Within r²SCAN, SrNiZnSi [#63] is found to have a conventional cell volume of 308.3 Å³, a number of atoms in the cell of 16 and a volume per atom of 19.27 Å³.